First-principles data

With r2SCAN meta-GGA, we obtain for tetragonal Ir4Dy5Si10 (space group P4/mbm, no. 127) a plasma frequency of 2.92 eV, a rms Fermi velocity of 4.09 ×10⁵ m/s, a resistivity times mean free path of 25.2 ×10⁻¹⁶ Ω m², a lowest plasma frequency of 2.07 eV, a highest plasma frequency of 4.12 eV and a resistivity times mean free path along best axis of 13.4 ×10⁻¹⁶ Ω m².
With r2SCAN meta-GGA, we obtain for orthorhombic Rh5TaTi6 (space group Immm, no. 71) a plasma frequency of 3.60 eV, a rms Fermi velocity of 3.32 ×10⁵ m/s, a resistivity times mean free path of 13.6 ×10⁻¹⁶ Ω m², a lowest plasma frequency of 2.83 eV, a highest plasma frequency of 4.59 eV and a resistivity times mean free path along best axis of 8.54 ×10⁻¹⁶ Ω m².
Calculations on orthorhombic Ag4RbBr7 (space group Immm, no. 71) with r²SCAN+rVV10 yield a plasma frequency of 2.47 eV, a rms Fermi velocity of 4.01 ×10⁵ m/s, a resistivity times mean free path of 33.9 ×10⁻¹⁶ Ω m², a lowest plasma frequency of 0.31 eV, a highest plasma frequency of 3.06 eV and a resistivity times mean free path along best axis of 22.4 ×10⁻¹⁶ Ω m².
Calculations on orthorhombic Ru2Sc7Te2 (space group Imm2, no. 44) with r2SCAN meta-GGA yield a plasma frequency of 1.22 eV, a rms Fermi velocity of 1.53 ×10⁵ m/s, a resistivity times mean free path of 57.7 ×10⁻¹⁶ Ω m², a lowest plasma frequency of 0.85 eV, a highest plasma frequency of 1.40 eV and a resistivity times mean free path along best axis of 41.8 ×10⁻¹⁶ Ω m².
Calculations on trigonal Al3Zn4Ag2 (space group P3m1, no. 156) with r2SCAN meta-GGA yield a plasma frequency of 7.17 eV, a rms Fermi velocity of 10.4 ×10⁵ m/s, a resistivity times mean free path of 10.8 ×10⁻¹⁶ Ω m², a lowest plasma frequency of 6.93 eV, a highest plasma frequency of 7.29 eV and a resistivity times mean free path along best axis of 10.1 ×10⁻¹⁶ Ω m².
With r2SCAN meta-GGA, we obtain for trigonal In2Pd2SrBa (space group P-3m1, no. 164) a plasma frequency of 4.40 eV, a rms Fermi velocity of 6.15 ×10⁵ m/s, a resistivity times mean free path of 17.3 ×10⁻¹⁶ Ω m², a lowest plasma frequency of 2.60 eV, a highest plasma frequency of 5.07 eV and a resistivity times mean free path along best axis of 13.6 ×10⁻¹⁶ Ω m².
With r2SCAN meta-GGA, we obtain for monoclinic InFe4Y4 (space group C2/m, no. 12) a plasma frequency of 1.61 eV, a rms Fermi velocity of 1.71 ×10⁵ m/s, a resistivity times mean free path of 34.9 ×10⁻¹⁶ Ω m², a lowest plasma frequency of 1.49 eV, a highest plasma frequency of 1.73 eV and a resistivity times mean free path along best axis of 31.0 ×10⁻¹⁶ Ω m².
Calculations on monoclinic Al2Ba2Sb3 (space group C2/m, no. 12) with r²SCAN+rVV10 yield a plasma frequency of 1.79 eV, a rms Fermi velocity of 4.03 ×10⁵ m/s, a resistivity times mean free path of 72.2 ×10⁻¹⁶ Ω m², a lowest plasma frequency of 0.79 eV, a highest plasma frequency of 2.79 eV and a resistivity times mean free path along best axis of 33.6 ×10⁻¹⁶ Ω m².